Compound & Symmetry & Case & Theory & Remark & (3-/1-) transition level above the valence band [eV] & (3-/1-) transition level below the conduction band [eV] \\
\hline
α-quartz SiO2 & P3221 & interstitial H next to interstitial O & HSE & H_i–O_i(-3) may not be converged; at or just beyond a band edge in HSE06 & 7.81 & -0.03 \\